First-principles data

intermetallic Ca₂Ga₆Al (P-3m1) / DFT (r2SCAN) / unscreened plasma energy of the conduction electrons: 5.17 eV / smallest eigenvalue of the unscreened plasma frequency tensor: 3.33 eV / first (lowest) plasmon energy: 13.49 eV / localised surface plasmon Q factor (−ε_1/ε_2) for 633 nm light: 0.27 / solar absorptivity of the opaque material: 30 % / VLT (10 nm film): 15 %
scandium rhodium germanide (ScRhGe) (P-62m) / DFT (r2SCAN) / unscreened plasma energy of the conduction electrons: 4.07 eV / smallest eigenvalue of the unscreened plasma frequency tensor: 1.55 eV / first (lowest) plasmon energy: 7.51 eV / solar absorptivity of the opaque material: 45 % / VLT (10 nm film): 30 % / bandwidth of hyperbolic dispersion: 0.50 eV